spin-polarised G₀W₀@HSE06 gives Ca1 Co1 F6 (R-3) (start: HSE06) an onset of empty d states above EC in HSE06-based G0W0 of 0.00 eV.
spin-polarised G₀W₀@HSE06 predicts that O6 V2 W1 (P42/mnm) has an onset of empty d states above EC in HSE06-based G0W0 of 0.00 eV.
spin-polarised G₀W₀@HSE06 predicts that tetragonal spinel FeCr2O4 has an onset of empty d states above EC in HSE06-based G0W0 of 0.00 eV.